First-principles data

1. yttrium aluminum hafnium nitride Y3AlHf2N4 [Cm, #8]: r2SCAN+D3(BJ) volume of the conventional unit cell (20 atoms) 306.6 Å³
2. LuIn8P9S36 [I-4]: r2SCAN+rVV10 unit-cell volume (Z = 2) 2611 Å³
3. barium scandium gallium oxide Ba2ScGaO5 [Imma, #74]: DFT (LDA) cell volume 522.4 Å³, number of formula units Z 4
4. lithium aluminum silicide LiAlSi [Cmmm, #65]: DFT-r2SCAN volume of the unit cell (Z = 4) 265.1 Å³
5. copper zirconium antimonide CuZr2Sb3 [P-4m2, #115]: DFT (LDA) cell volume V (6 atoms) 126.6 Å³
6. tin sulfide SnS [Imm2, #44]: rev-vdW-DF2 unit cell volume 213.3 Å³, number of atoms in the cell 8, volume per atom 26.66 Å³
7. Al2InSb2As [I-4m2, #119]: PET-OMat-S (machine-learned potential) unit-cell volume (12 atoms) 356.6 Å³
8. lutetium scandium aluminum oxide Lu2ScAlO6 [P4/mmm, #123]: DFT-PBE unit-cell volume (10 atoms) 114.2 Å³